First-principles data

CaSnO3 (Pnma) by rigid-ion Morse (force field) -> volume of the unit cell 246.5 Å³, number of formula units Z 4